Computed values

According to DFT-r2SCAN, Na4AlHfSi2O8(PO4) (Cc) has a unit-cell volume (84 atoms) of 1012 Å³.
According to PET-OMat-S (machine-learned potential), cubic LiTbNiSn (F-43m) has a unit-cell volume (Z = 4) of 282.5 Å³ and a volume per atom of 17.66 Å³.
At the DFT-PBEsol level, rhombohedral Hf2NiAl3 (R-3m) shows a unit-cell volume (hexagonal axes, 18 atoms) of 286.1 Å³.
At the DFT-r2SCAN level, orthorhombic Mg5Pt6In (Immm) shows a unit-cell volume of 379.4 Å³ and a number of atoms in the cell of 24.